Calculated properties

Task: estimate the r²SCAN result for YGe [Pnma].
Answer: mean Bader basin volume (Y) 17.2 Å³ and mean Bader basin volume (Ge) 28.2 Å³

Q: What does r2SCAN+U give for NpRb<sub>2</sub>F<sub>8</sub> [I4/mmm, #139]?
A: The mean Bader basin volume (Rb) is 25.9 Å³, the mean Bader basin volume (Np) is 13.2 Å³ and the mean Bader basin volume (F) is 15.5 Å³.

Task: estimate the r2SCAN+rVV10 result for Hf<sub>2</sub>PaSe<sub>6</sub> [C2/m, #12].
Answer: mean Bader basin volume (Pa) 20.6 Å³, mean Bader basin volume (Hf) 13.3 Å³ and mean Bader basin volume (Se) 33.0 Å³

Q: What does r²SCAN give for Mn<sub>4</sub>MoHf [F-43m, #216]?
A: The mean Bader basin volume (Hf) is 14.3 Å³, the mean Bader basin volume (Mo) is 19.4 Å³ and the mean Bader basin volume (Mn) is 13.9 Å³.

Q: What does r²SCAN give for Sn<sub>2</sub>NiLa<sub>5</sub> [Pbam, #55]?
A: The mean Bader basin volume (La) is 27.7 Å³, the mean Bader basin volume (Ni) is 30.4 Å³ and the mean Bader basin volume (Sn) is 42.9 Å³.

Task: estimate the r²SCAN result for Sn<sub>7</sub>In<sub>2</sub>Ba<sub>2</sub> [C2/m, #12].
Answer: mean Bader basin volume (Ba) 29.3 Å³, mean Bader basin volume (In) 31.7 Å³ and mean Bader basin volume (Sn) 33.8 Å³

Task: estimate the r²SCAN result for PbZr4(PO4)6 [R-3].
Answer: mean Bader basin volume (Pb) 24.1 Å³, mean Bader basin volume (Zr) 10.1 Å³, mean Bader basin volume (P) 2.8 Å³ and mean Bader basin volume (O) 16.9 Å³

Q: What does r2SCAN+U give for Pd<sub>2</sub>NiAgO<sub>6</sub> [C2/m, #12]?
A: The mean Bader basin volume (Ag) is 20.8 Å³, the mean Bader basin volume (Ni) is 7.9 Å³, the mean Bader basin volume (Pd) is 11.2 Å³ and the mean Bader basin volume (O) is 12.8 Å³.